LiMgPaS4 (space group Imma, orthorhombic) by r²SCAN -> absolute value of eQV_zz/h at the magnesium nucleus 3.00 MHz, max. NQR freq. (Mg) 0.900 MHz, electric field gradient Vzz at Pa 23.3 ×10²¹ V/m², asymmetry parameter of the electric field gradient at Pa 0.67